Calculated properties

When Tl2HgSnSe4 [I-42m] is calculated with r2SCAN meta-GGA, the unit-cell volume (Z = 2) is 463.8 Å³.
When Rb3Ag2HAs4O14 [P-1] is calculated with r2SCAN meta-GGA, the unit-cell volume (Z = 1) is 399.8 Å³ and the volume per atom is 16.66 Å³.
When Ca2Ag2Al [Immm] is calculated with BEEF-vdW, the unit-cell volume is 250.8 Å³, the number of atoms in the cell is 10 and the volume per atom is 25.08 Å³.
When Sc3Se2S2 [P-1] is calculated with MACE-MPA-0 (machine-learned potential), the unit-cell volume (7 atoms) is 149.3 Å³.